- Pt4S2Se5Te (P3m1, #156): rVV10 cell volume 259.8 Å³, number of atoms in the cell 12
- KHg2-type SrAl2: DFT-r2SCAN cell volume V 301.4 Å³, number of atoms in the cell 12
- Ni2CuIn3 (Cmmm): PET-OMat-S (machine-learned potential) unit-cell volume (Z = 2) 215.5 Å³
- BaAl2O4 (P-31m): r2SCANh volume of the unit cell (Z = 2) 201.6 Å³
- TiSi (P213): DFT-PBEsol volume of the unit cell (Z = 4) 119.5 Å³
- Zr4V5 (I4/mmm, #139): DFT-r2SCAN cell volume 326.9 Å³, number of atoms in the cell 18, volume per atom 18.16 Å³
- AuBr3 (P-1, #2): rVV10 cell volume V 243.6 Å³, number of atoms in the cell 8
- C10H16N2O3S4 (C2/c): SCAN+rVV10 volume of the conventional unit cell 1387 Å³, number of formula units Z 4, volume per atom 9.904 Å³
- HP-Bi2O3 (P31c): DFT-r2SCAN unit cell volume 321.0 Å³, number of atoms in the cell 20, volume per atom 16.05 Å³
- red bronze KMo3O9: DFT (LDA) unit-cell volume (52 atoms) 664.0 Å³, volume per atom 12.77 Å³
- La3AlC (Pm-3m, #221): DFT-r2SCAN unit cell volume (5 atoms) 142.1 Å³, volume per atom 28.43 Å³
- Cu2ZrSe3 (P2_1/m, #11): rev-vdW-DF2 conventional cell volume (12 atoms) 257.8 Å³
- WS2 (Cm, #8): DFT (LDA) conventional cell volume (Z = 2) 101.3 Å³
- KZnH3 (P2_12_12_1, #19): DFT-r2SCAN cell volume V (20 atoms) 316.8 Å³
- LaYInAl (F-43m, #216): DFT-HSE06 volume of the conventional unit cell (16 atoms) 433.6 Å³
- CuSiO3 (Pmma, #51): r2SCAN+U unit cell volume 126.5 Å³, number of formula units Z 2
- Li6Au2Zn (P-3m1, #164): DFT-r2SCAN unit cell volume 135.3 Å³, number of atoms in the cell 9, volume per atom 15.03 Å³
- ZnTi2O4 (Fd-3m, #227): DFT-r2SCAN (remark: doubtful: the cells may be in different spin or electronic states, so their differences needn't come from the stated change) unit cell volume (56 atoms) 605.4 Å³
- La3ZnAlSeS6 (P21): r2SCAN+rVV10 conventional cell volume 560.6 Å³, number of formula units Z 2
- AgAl (Cmme): BEEF-vdW unit cell volume (Z = 8) 276.3 Å³
- Au4Cu3Zn (I4/mmm, #139): DFT-HSE06 volume of the conventional unit cell 240.8 Å³, number of formula units Z 2, volume per atom 15.05 Å³
- Ba2CeZnSe5 (Cmc2_1, #36): r2SCAN+rVV10 volume of the unit cell 1048 Å³, number of atoms in the cell 36
- IrGe (Pnma, #62): DFT-r2SCAN volume of the unit cell 125.5 Å³, number of formula units Z 4
- Ni2CuGa (I-4m2, #119): DFT (LDA) volume of the unit cell 87.74 Å³, number of formula units Z 2, volume per atom 10.97 Å³